Computed values

We ran HSE on a substitutionally disordered alloy of Zr0.75Hf0.25Se3 (space group P2_1/m, No. 11) and found that its gaps to the conduction edge at other points (zone-boundary point k = (0.5, 0, −0.5)) is 1.09 eV and its gaps to the conduction edge at other points (zone-boundary point k = (0, 0, 0.5)) is 1.31 eV. We ran HSE on a random alloy of Cd0.733Mg0.267CN2 (space group R-3m) and found that its gaps to the conduction edge at other points (near k = (0.46, 0, 0.84)) is 4.01 eV. We ran HSE on a substitutionally disordered alloy of Sn0.375Ge0.625Se (space group Pnma, No. 62) and found that its gaps to the conduction edge at other points (Γ) is 1.35 eV, its gaps to the conduction edge at other points (near k = (0, 0.43, 0.1)) is 1.45 eV, its gaps to the conduction edge at other points (near k = (0, 0, 0.16)) is 1.46 eV, its gaps to the conduction edge at other points (near k = (0, 0.31, 0.23)) is 1.47 eV and its gaps to the conduction edge at other points (near k = (0, 0.22, 0)) is 1.69 eV. When a random alloy of As2Te2.667Se0.333 (space group C2/m) is calculated with HSE, the gaps to the conduction edge at other points (near k = (0.62, 0, −0.49)) is 0.83 eV, the gaps to the conduction edge at other points (near k = (0.03, 0, 0.31)) is 0.83 eV, the gaps to the conduction edge at other points (zone-boundary point k = (1, 0, 0)) is 0.91 eV and the gaps to the conduction edge at other points (near k = (0.26, 0, −0.47)) is 0.92 eV. When a substitutionally disordered alloy of MoSeTe (space group P6_3/mmc, No. 194) is calculated with HSE, the gaps to the conduction edge at other points (K) is 1.49 eV. We ran HSE on a random alloy of Bi2Te1.133Se1.867 (space group R-3m) and found that its gaps to the conduction edge at other points (zone-boundary point k = (0, 0, 1.5)) is 1.02 eV. We ran HSE on a substitutionally disordered alloy of Mg0.125Zn0.875TiO3 (space group R-3, No. 148) and found that its gaps to the conduction edge at other points (near k = (0.13, 0.11, 0.35)) is 5.03 eV.